{"formula": "Fm-3m Al(100) on Pna21 ZnCl2(110)", "xc": "r2SCAN+rVV10", "shortest interatomic distance across the interface [Å]": 2.34, "interfacial dipole energy [eV]": -0.494}
{"formula": "Bi2SrO6", "sg": "P63/mcm", "case": "300 K", "xc": "r²SCAN", "phonon thermal conductivity [W/m-K]": 5.8, "lattice thermal conductivity κl in the absence of isotopic disorder [W/m-K]": 5.8, "lattice thermal conductivity κL for 100 nm grains [W/m-K]": 3.6, "phonon thermal diffusivity [mm²/s]": 2.8, "volumetric specific heat at constant volume [MJ/(m³ K)]": 2.05, "heat-capacity-weighted mean anharmonic linewidth relative to frequency (%)": 1.4}